DFT results

## GaAl(PO4)2 (#5)
r²SCAN results
k²_max (thickness-shear mode): 4.6 %
maximum e31,f of a clamped film: 0.31 C/m²
maximum thin-film energy harvesting figure of merit: 2.4 GPa

## NbOBr2 (C2), sheet, 2 layers
HSE06+D3 results
energy of cleavage: 0.18 J/m2